Simulation summary

crystal, symmetry, case, functional, remark, result
chalcopyrite CuAlS2, I-42d, -, r2SCAN meta-GGA, -, Fröhlich coupling constant for electrons 0.40; E_b of the large electron polaron 21.7 meV; phonon-renormalised electron mass (Fröhlich polaron) 0.415 mₑ; hole Fröhlich coupling constant α 0.72; large hole polaron binding energy 39.5 meV
YbZnPb, P6_3mc, -, r2SCAN meta-GGA, -, optical reflectivity R at 450 nm 64 %; optical reflectivity R at 550 nm 64 %; optical reflectivity R at 633 nm 53 %; optical reflectivity R at 650 nm 51 %
Mg2InGa, P4/mmm, -, r2SCAN meta-GGA, -, V/N 20.6 Å³ per atom
NpIn7, Fm-3m, -, r2SCAN meta-GGA, -, magnetic moment per atom 0.00 μ_B/atom
amorphous LaSiO (atomic ratio La:Si:O = 18.2:18.2:63.6), -, "Fe(Si), average over sites", HSE06 hybrid DFT, this method failed its lab check; a learned potential made the glass, charge-state transition level (2−/3−) referenced to the VBM 5.27 eV; charge-state transition level (2−/3−) under the CBM 0.56 eV
In5P2As2Sb, Cm, "Sn(In) (next to 2 As and 2 P), substitution level 1/15", DFT-LDA, -, calculated energy separation between the highest filled and lowest empty states 0.000 eV
FeCo2Ga, Fm-3m, at 6 GPa, HSE06 hybrid DFT, -, density of electronic states g(E) within roughly 0.2 eV on either side of the Fermi level 0.495 states/eV per atom; spin polarisation near the Fermi level -48.63 %; highest spin moment of any atom 3.058 μB
cubic Tl2SiF6, Fm-3m, -, DFT-LDA, -, V/N 15.1 Å³ per atom
HfTi5C5, C2/m, -, r2SCAN meta-GGA, -, "absorption cross section per particle volume (C_abs/V) for a small sphere immersed in water, 400 to 700 nm 14 μm²/μm³; absorption cross section per particle volume (C_abs/V) for a small sphere immersed in water, 700 to 1350 nm 5.1 μm²/μm³"
La2GaSbO7, Imma, temperature: 600 K, r2SCAN meta-GGA, -, a-axis phonon thermal conductivity κ_ph 1.8 W/mK; lattice thermal conductivity along the b axis 2.1 W/mK; lattice thermal conductivity along the c axis 1.9 W/mK
La2NF, R-3m, -, HSE06 hybrid DFT, -, calculated band gap 0.00 eV
"amorphous Si-B-Al-O-N (cation ratio Si:B:Al = 89:6:5, N/(N+O) = 0.45)", -, -, r2SCAN+rVV10, a learned potential made the glass, mean Born effective charge (BEC) on aluminum atoms 2.74 e; mean Born effective charge (BEC) on boron atoms 2.02 e; mean Born effective charge (BEC) on nitrogen atoms -2.16 e; mean Born effective charge (BEC) on oxygen atoms -1.81 e; mean Born effective charge (BEC) on silicon atoms 3.21 e
Na2MnGe2S6, Cc, -, r2SCAN meta-GGA, -, hole effective mass at 18° from the normal to the ab plane 3.8 mₑ; hole mass along the b-axis 9.7 mₑ; m* of holes at 18° from the a-axis 10 mₑ
cubic AgBr(100)/double perovskite Ca3WO6(001) heterojunction, -, -, r2SCAN+rVV10 with HSE06 band edges, -, E_v(film) - E_v(substrate) 1.78 eV; E_c(film) - E_c(substrate) -0.892 eV
Ca3Al2O6, R-3m, -, r2SCAN+rVV10, -, calculated Kane energy at the minimum direct band gap 0.00 eV
amorphous Ge0.8B0.2O1.9 on 4H-SiC, -, -, dielectric-dependent PBE0, a learned potential made the glass, calculated dielectric film band gap (E_g) 7.329 eV